Computed values

With PET-OMat-S (machine-learned potential), we obtain for In₃GaP₄O₁₆ [C2, no. 5] a cell volume of 472.2 Å³ and a number of formula units Z of 2.
With DFT-LDA, we obtain for bismuth selenoiodide (BiSeI) [Pnma, no. 62] a unit cell volume of 374.9 Å³ and a number of atoms in the cell of 12.
Calculations on Ti2Li [I4/mmm] with DFT (PBEsol) yield a unit cell volume (Z = 2) of 106.4 Å³.
With PET-MAD-S 1.6 (machine-learned potential), we obtain for niobium carbide (NbC) [P6₃/mmc, no. 194] a conventional cell volume of 45.72 Å³ and a number of atoms in the cell of 4.
Calculations on Na₃PtF₇ [Cm, no. 8] with r2SCAN meta-GGA yield a cell volume V (22 atoms) of 298.8 Å³.
Calculations on Co₂CuAl [Fm3̄m, no. 225] with r2SCAN-L yield a unit-cell volume of 180.4 Å³ and a number of formula units Z of 4.
With PET-OMAD-S (machine-learned potential), we obtain for WMoN₂ [Pmm2, no. 25] a unit cell volume of 39.99 Å³, a number of formula units Z of 1 and a volume per atom of 9.996 Å³.
With HSE06 hybrid DFT, we obtain for CsRbHgTe [F4̄3m, no. 216] a unit cell volume of 704.7 Å³ and a number of atoms in the cell of 16.
With r2SCAN+U, we obtain for CaMo2O4 [Cm] a unit-cell volume of 1069 Å³ and a number of atoms in the cell of 84.
With r2SCAN meta-GGA, we obtain for AgZnInSe3 [P1] a unit cell volume of 157.1 Å³ and a number of atoms in the cell of 6.
Calculations on Cd₇ZnTe₈ [P3m1, no. 156] with Stillinger-Weber (force field) yield a conventional cell volume of 531.0 Å³, a number of formula units Z of 1 and a volume per atom of 33.19 Å³.
With r2SCAN meta-GGA, we obtain for CuCd₂InSe₄ [Cm, no. 8] a unit cell volume (16 atoms) of 426.8 Å³.
With PET-OMAD-S+D3(BJ) (machine-learned potential), we obtain for HfSe2 [R-3m] a volume of the unit cell (hexagonal axes) of 207.9 Å³ and a number of formula units Z of 3.
Calculations on In3P2Sb [I-4m2] with r2SCAN meta-GGA yield a conventional cell volume (12 atoms) of 344.0 Å³.
With r2SCAN meta-GGA, we obtain for Pd₂PtAg₅ [Immm, no. 71] a volume of the unit cell of 263.8 Å³ and a number of atoms in the cell of 16.
Calculations on CaCd₂ [P6₃/mmc, no. 194] with r2SCAN meta-GGA yield a unit cell volume (12 atoms) of 298.7 Å³.